Computed values

formula, symmetry, method, result
inverse perovskite Ba3PbO, Pm-3m, MACE-MPA-0 (machine-learned potential), conventional cell volume 169.4 Å³; number of atoms in the cell 5
ThIr2B2C, I4/mmm, r2SCAN, conventional cell volume 155.4 Å³; number of formula units Z 2
K2AgTaS4, Fddd, r2SCAN+rVV10, conventional cell volume 1725 Å³; number of formula units Z 8
SrBeSiO4, I-4, r2SCAN+rVV10, conventional cell volume 173.5 Å³; number of formula units Z 2; volume per atom 12.39 Å³